Computed values

r2SCAN+rVV10 predicts that Ge38As19Se43 glass (at.%) (remark: a learned potential made the glass; its conductivities tend to be high) has a minimum thermal conductivity at room temperature (Cahill-Pohl model) of 0.36 W/m-K, a high-T Cahill-Watson-Pohl minimum thermal conductivity of 0.37 W/m-K, a P-wave velocity V_P of 2.81 km s⁻¹ and a shear wave speed of 1.57 km s⁻¹.

r²SCAN predicts that the La-Ir-Pt compound La7IrPt4 in Cm has a shear elastic modulus of 16.2 GPa, a Young's modulus of elasticity of 44.4 GPa, a Poisson's ratio σ of 0.37, a theoretical density of 9.13 g/cm^3, a hydrostatic bulk modulus of 57.0 GPa and a Ranganathan–Ostoja-Starzewski anisotropy index of 1.8.

r2SCAN+rVV10 gives BaHgSnS4 in Ama2 an electric field gradient (EFG) V_zz at barium nuclei of 5.08 ×10²¹ V/m², an EFG asymmetry (Ba) of 0.90, a magnitude of e²qQ/h at the Ba site of 29.0 MHz, a highest ν_NQR(Ba) of 16.4 MHz, an electric field gradient (EFG) V_zz at tin nuclei of -8.66 ×10²¹ V/m² and an EFG asymmetry (Sn) of 0.40.

MACE-MPA-0 (machine-learned potential) gives Ga4SiGe3O14 in R-3m a cell volume per atom of 9.7 Å³/atom.